DFT results

Compound, Symmetry, Theory, Net magnetic moment [μB/formula unit]
monoclinic Li₂AgO₂, C2/m, HSE06, 0.00
tetragonal HfHg, P4/mmm, r²SCAN+rVV10, 0.55